Simulation summary

rhombohedral As<sub>2</sub>NaSn<sub>2</sub> (space group R-3m) / r2SCAN+rVV10 / minimum principal-axis plasma energy ħω_p,min: 1.96 eV / solar absorptivity of a planar surface: 59 % / plasmonic figure of merit −ε′/ε″ at 1550 nm: 0.00 / R(1550 nm): 31 % / absolute reflectance anisotropy between polarizations at 1550 nm: 2 points
orthorhombic C<sub>4</sub>CuSc<sub>3</sub> (space group Immm), wavelength: 633, thickness: 10 / PBE / minimum principal-axis plasma energy ħω_p,min: 2.25 eV / R(633 nm): 46 % / plasmonic figure of merit −ε′/ε″ at 633 nm: 0.00 / L* colour parameter: 68 / redness (a*): 7 / yellowness (b*): 2
cubic Nb<sub>3</sub>PdV<sub>4</sub> (space group Im-3m), wavelength: 633, thickness: 10 / r2SCAN / minimum principal-axis plasma energy ħω_p,min: 5.46 eV / R(633 nm): 67 % / plasmonic figure of merit −ε′/ε″ at 633 nm: 0.47 / L* colour parameter: 84 / redness (a*): -2 / yellowness (b*): 7
tetragonal H<sub>2</sub>Sr<sub>3</sub>Tl<sub>2</sub> (space group I4/mmm), wavelength: 633, thickness: 10 / r2SCAN+rVV10 / minimum principal-axis plasma energy ħω_p,min: 1.66 eV / spectral width of the transparent region above the lowest plasmon frequency: 0.00 eV / R(633 nm): 63 % / plasmonic figure of merit −ε′/ε″ at 633 nm: 0.49 / L* colour parameter: 78 / redness (a*): 9